Calculated properties

At the SevenNet-0 (machine-learned potential) level, WRu4Al3 (Pmmm) shows a lowest optical phonon at the zone centre (negative if imaginary) of 57.29 cm⁻¹. At the r2SCAN meta-GGA level, Ca2PtZn6 (P-3m1) shows an elastic constant (C11) of 109 GPa, an elastic constant (C12) of 45.8 GPa, an elastic constant (C13) of 65.8 GPa, an elastic constant (C33) of 104 GPa, an elastic constant (C44) of 30.4 GPa and an elastic constant (C14) of 25.5 GPa.